DFT results

crystal & symmetry & theory & largest lasting moment of a d shell in the paramagnet [μB] & largest instantaneous moment of a d shell [μB] \\
\hline
diiron silicide & P$\bar{3}$m1 & PBEsol+DMFT & 2.301 & 2.572 \\